Calculated properties

r2SCAN + SOC run on TmMgSn in I4/mmm, #139, conduction-band electrons (remark: The undoped crystal's own electrons and holes change the coefficient by 10 μV/K or more up to 10²¹ per cm³ at 300 K, up to 10²¹ at 600 K and up to 10²¹ at 900 K, and the second set's often at heavier doping and lower temperature too. Those values, of which some even have their sign reversed, hang on the overlap, and on giving electrons and holes the same relaxation time. r2SCAN can close a real gap. In the DFT code and without spin-orbit coupling, HSE06 gives these bands no gap) finished: S (600 K, doping 1e+18 cm⁻³) = 4 μV/K, S (600 K, doping 1e+19 cm⁻³) = 4 μV/K, S (600 K, doping 1e+20 cm⁻³) = 4 μV/K, S (600 K, doping 1e+21 cm⁻³) = -2 μV/K
r²SCAN run on HfTcSb in I4/mmm, #139 finished: density ρ = 10.86 g/cm3, crystal binding energy relative to isolated atoms = 5.53 eV per atom, DOS at the Fermi level = 0.508 per eV per atom
r²SCAN run on U2PdGa3(21-30) in P63/mmc, #194 finished: work function Φ = 3.60 eV
r²SCAN run on YMg3Ga2 in Immm, #71 finished: bulk modulus K = 54 GPa